DFT results

When N at the C position in ScAl3C3 (P63/mmc, no. 194) (2d (1/3, 2/3, z) with z = 0.75) is calculated with HSE06 (remark: further charges may be stable), the (+/0) CTL above the VBM is 0.74 eV and the (+/0) CTL below the CBM is 0.00 eV.
We ran HSE06 on In at the Cd position in Cu2CdSiTe2S2 (Fmm2, no. 42) and found that its (+/0) CTL above the VBM is 0.71 eV, its (+/0) CTL below the CBM is 0.46 eV, its (0/-) CTL above the VBM is 0.79 eV and its (0/-) CTL below the CBM is 0.38 eV.
We ran HSE06 on Ta in an interstitial position in 4H-silicon carbide (P63mc, no. 186) and found that its (4+/3+) CTL above the VBM is 0.25 eV, its (4+/3+) CTL below the CBM is 2.89 eV, its (3+/2+) CTL above the VBM is 1.11 eV, its (3+/2+) CTL below the CBM is 2.03 eV, its (2+/+) CTL above the VBM is 1.67 eV and its (2+/+) CTL below the CBM is 1.47 eV.
We ran DD-RSH-CAM on a native Ti interstitial in CaTi2O5 (Pbam, no. 55) and found that its (4+/3+) CTL above the VBM is 3.37 eV, its (4+/3+) CTL below the CBM is 2.16 eV, its (3+/2+) CTL above the VBM is 4.29 eV and its (3+/2+) CTL below the CBM is 1.24 eV.
We ran HSE06 on Ti in an interstitial position in a-O-Hf (33.3 at.% Hf, balance O) (site-to-site average) (remark: this method failed its lab check; a learned potential made the glass) and found that its (+/0) CTL above the VBM is 4.72 eV, its (+/0) CTL below the CBM is 0.93 eV, its (2+/0) CTL above the VBM is 4.59 eV and its (2+/0) CTL below the CBM is 1.06 eV.
We ran HSE06 on La at the Ca position in huntite (CaMg3(CO3)4) and found that its (+/-) CTL above the VBM is 5.57 eV and its (+/-) CTL below the CBM is 1.46 eV.
When Sb vacancy in příbramite (CuSbSe2) (Pnma) is calculated with r2SCAN+rVV10 with HSE06 band edges (remark: further charges may be stable), the (+/3-) CTL above the VBM is 0.23 eV and the (+/3-) CTL below the CBM is 0.98 eV.
When interstitial Se in Y2ZnSe4 (Fd-3m) is calculated with r2SCAN+rVV10 with HSE06 band edges, the (2+/+) CTL above the VBM is 0.21 eV, the (2+/+) CTL below the CBM is 0.84 eV, the (+/0) CTL above the VBM is 0.36 eV and the (+/0) CTL below the CBM is 0.70 eV.
We ran r2SCAN with HSE06 band edges on La at the Ba position in double perovskite Ba2YSbO6 and found that its (+/-) CTL above the VBM is 4.50 eV and its (+/-) CTL below the CBM is 1.22 eV.
We ran HSE06 on an oxygen divacancy in hexagonal lanthanum oxide and found that its (3+/2+) CTL above the VBM is 3.66 eV, its (3+/2+) CTL below the CBM is 1.65 eV, its (2+/+) CTL above the VBM is 3.92 eV, its (2+/+) CTL below the CBM is 1.39 eV, its (+/0) CTL above the VBM is 4.49 eV and its (+/0) CTL below the CBM is 0.82 eV.
We ran r2SCAN with HSE06 band edges on Sm on Ba's site in Ba3P6O6N8 (P-3) (site 1a at 0 0 0) (remark: 4f levels left out) and found that its (+/-) CTL above the VBM is 3.41 eV, its (+/-) CTL below the CBM is 2.62 eV and its (-/3-) CTL above the VBM is 3.93 eV.
When Si on Ga's site in ZnGa2S4 (P-42m) is calculated with HSE06 (remark: further charges may be stable), the (+/0) CTL above the VBM is 3.13 eV and the (+/0) CTL below the CBM is 0.04 eV.
We ran HSE06 on F at the S position in ordered MgSe0.75S0.25 (Pmn21, no. 31) and found that its (+/0) CTL above the VBM is 3.03 eV, its (+/0) CTL below the CBM is 0.83 eV, its (0/-) CTL above the VBM is 3.29 eV and its (0/-) CTL below the CBM is 0.57 eV.
When H in an interstitial position in K3Al2As3 (P21/m, no. 11) is calculated with DD-RSH-CAM, the (+/-) CTL above the VBM is 1.38 eV and the (+/-) CTL below the CBM is 1.10 eV.
We ran r2SCAN with HSE06 band edges on P at the Si position in La2Si2O7 (lanthanum disilicate) (C2/m, no. 12) and found that its (+/-) CTL above the VBM is 4.83 eV and its (+/-) CTL below the CBM is 1.39 eV.
When Si at the As position in Mg2AsN3 (Cmc21, no. 36) is calculated with r2SCAN with HSE06 band edges (remark: further charges may be stable), the (0/-) CTL above the VBM is 1.20 eV and the (0/-) CTL below the CBM is 2.90 eV.